We ran PBE+D3(BJ) on Ca2N (calcium subnitride) (R-3m) and found that its cell volume (hexagonal axes) is 206.9 Å³ and its number of atoms in the cell is 9.
When Zn2STe (R3m) is calculated with BEEF-vdW, the cell volume V (hexagonal axes) is 606.0 Å³ and the number of formula units Z is 6.
When Ca5Mg (C2/m) is calculated with r²SCAN, the cell volume is 471.6 Å³ and the number of atoms in the cell is 12.
We ran SCAN on Li2Au (I4/mcm) and found that its volume of the conventional unit cell (Z = 4) is 207.0 Å³.
When NiGaSi (P4/mbm) is calculated with r²SCAN, the unit cell volume (12 atoms) is 157.7 Å³.
We ran r²SCAN on VSi2 (vanadium disilicide) (Fddd) and found that its unit cell volume (Z = 16) is 599.5 Å³.
When CaZn3Se3Te (R3m) is calculated with PET-OMat-S (machine-learned potential), the cell volume (hexagonal axes) is 670.4 Å³, the number of formula units Z is 3 and the volume per atom is 27.93 Å³.
When RbClO3 (R3m) is calculated with HSE, the volume of the conventional unit cell (hexagonal axes, Z = 3) is 285.6 Å³.
We ran r2SCAN+SOC on LiCuInAlTe2S2 (P1) and found that its volume of the conventional unit cell is 198.2 Å³, its number of formula units Z is 1 and its volume per atom is 24.77 Å³.
When Pd3Au2In2 (C2/m) is calculated with r²SCAN, the unit-cell volume (14 atoms) is 240.8 Å³.
When C2Si (P3m1) is calculated with non-SCC DFTB (tight binding), the unit-cell volume is 54.92 Å³ and the number of formula units Z is 2.
When Li4Au2AgAl (R-3m) is calculated with MACE-MPA-0 (machine-learned potential), the volume of the conventional unit cell (hexagonal axes) is 363.9 Å³ and the number of formula units Z is 3.
We ran GGA-PBEsol on Zr7Mn2 (C2/m) and found that its cell volume is 348.1 Å³, its number of atoms in the cell is 18 and its volume per atom is 19.34 Å³.
We ran r2SCAN+rVV10 on C6H8N6 (C2/c) and found that its unit cell volume is 688.8 Å³ and its number of atoms in the cell is 80.
We ran GGA-PBEsol on ZrHfSiGe (Pm) and found that its volume of the conventional unit cell is 140.1 Å³ and its number of formula units Z is 2.
When LuRu2BP (Cmcm) is calculated with LDA, the unit cell volume (Z = 4) is 283.1 Å³ and the volume per atom is 14.15 Å³.
When Sr5Ga5Si (P-6m2) is calculated with r²SCAN, the unit cell volume is 292.2 Å³ and the number of formula units Z is 1.
When Ir4Pt4Cu5Ni (P1) is calculated with PET-OMat-S (machine-learned potential), the cell volume V (Z = 1) is 193.1 Å³.
When Cs2PdSe16 (P-4b2) is calculated with r2SCAN+rVV10, the volume of the unit cell is 1126 Å³ and the number of atoms in the cell is 38.
We ran r²SCAN on Fe8PtNi3 (P-3m1) and found that its unit cell volume (Z = 1) is 147.1 Å³ and its volume per atom is 12.26 Å³.
When Rb2Al2SeS3 (P1) is calculated with r²SCAN, the conventional cell volume is 235.6 Å³ and the number of formula units Z is 1.
When ordered W0.5Mo0.5N (Pmma) is calculated with GGA-PBE, the cell volume (8 atoms) is 81.31 Å³.
When Li4ZnCdCl8 (F-43m) is calculated with SevenNet-l3i5 (machine-learned potential), the unit cell volume is 1207 Å³ and the number of formula units Z is 4.
When SrZn2 (P63/mmc) is calculated with r2SCAN+D3(BJ), the unit cell volume is 258.9 Å³ and the number of formula units Z is 4.
We ran r²SCAN on MgPd3Ag2 (Cmmm) and found that its unit cell volume (24 atoms) is 381.4 Å³ and its volume per atom is 15.89 Å³.
We ran GGA-PBE on YNbSi4 (I4/mmm) and found that its unit cell volume is 226.5 Å³, its number of atoms in the cell is 12 and its volume per atom is 18.88 Å³.
We ran GGA-PBEsol on Cu12AlZnBi2 (P-6m2) and found that its cell volume V is 219.0 Å³, its number of formula units Z is 1 and its volume per atom is 13.69 Å³.
When HfCuSn (P63mc) is calculated with mBEEF, the unit cell volume is 107.3 Å³ and the number of formula units Z is 2.
When wurtzite GaAs (P63mc) is calculated with r²SCAN, the unit cell volume (Z = 2) is 91.00 Å³ and the volume per atom is 22.75 Å³.
When TiAl (P-3m1) is calculated with GGA-PBEsol, the volume of the unit cell is 65.75 Å³ and the number of formula units Z is 2.
We ran GGA-PBEsol on Cu5Ge (Cmmm) and found that its unit cell volume is 142.7 Å³ and its number of atoms in the cell is 12.
We ran MS1 on Cd4PbS5 (I4/mmm) and found that its cell volume (20 atoms) is 438.0 Å³.